Ag7Cu (R-3m)
functional: GFN1-xTB (tight binding)
volume of the unit cell (hexagonal axes, 24 atoms): 440.3 Å³

CsLi2N (P1)
functional: r2SCAN meta-GGA
volume of the unit cell: 83.81 Å³
number of atoms in the cell: 4

CrMnO4Rb2 (Pc)
functional: r2SCAN meta-GGA
volume of the unit cell: 277.6 Å³
number of formula units Z: 2

Pb2SeTe (R-3m)
functional: DFT (PBE)
volume of the unit cell (hexagonal axes): 391.0 Å³
number of atoms in the cell: 12
volume per atom: 32.58 Å³

Ag2HgSSe3Si (Cm)
functional: r2SCAN+rVV10
volume of the unit cell: 387.8 Å³
number of atoms in the cell: 16

AgW2 (Cmmm)
functional: DFT (PBE)
volume of the unit cell: 196.8 Å³
number of formula units Z: 4

CdNa2O2 (Cc)
functional: r2SCAN meta-GGA
volume of the unit cell: 295.2 Å³
number of formula units Z: 4

GeIn4 (C2/m)
functional: r2SCAN meta-GGA
volume of the unit cell (Z = 2): 251.8 Å³

Sr2CaMgSi2 (Pccm)
functional: r2SCAN meta-GGA
volume of the unit cell (12 atoms): 342.8 Å³
volume per atom: 28.57 Å³

In4S3SeTe2 (R3m)
functional: rVV10
volume of the unit cell (hexagonal axes): 798.4 Å³
number of formula units Z: 3

Cd2OS (P3m1)
functional: DFT-LDA
volume of the unit cell: 79.03 Å³
number of formula units Z: 1
volume per atom: 19.76 Å³

InBiSc2Te6 (Pm)
functional: PBE+D3(BJ)
volume of the unit cell (10 atoms): 303.3 Å³
volume per atom: 30.33 Å³